At the r²SCAN+rVV10 level, B2 IrAl [Pm-3m] shows a unit cell volume (2 atoms) of 26.64 Å³ and a volume per atom of 13.32 Å³.
At the DFT-PBEsol level, ordered Al0.5In0.5WO4 [P-3m1, #164] shows a unit cell volume of 194.9 Å³ and a number of atoms in the cell of 12.
According to optB86b-vdW, Cs2AgVS4 [Fddd] has a unit cell volume of 1926 Å³ and a number of formula units Z of 8.
At the DFT (r2SCAN) level, antiperovskite Mn3ZnN shows a unit cell volume (Z = 1) of 61.55 Å³.
At the DFT-PBE level, HfZr4C2N3 [R-3m] shows a unit cell volume (hexagonal axes, Z = 3) of 373.2 Å³ and a volume per atom of 12.44 Å³.
According to hybrid DFT (HSE06), Sr3Ga2P4 [C2/c, #15] has a unit cell volume (Z = 4) of 897.2 Å³.
According to hybrid DFT (HSE06), Zr3CuN [Cmcm, #63] has a unit cell volume of 330.6 Å³ and a number of formula units Z of 4.
At the DFT-PBEsol level, YCuS2 [P3m1, #156] shows a unit cell volume of 77.97 Å³, a number of formula units Z of 1 and a volume per atom of 19.49 Å³.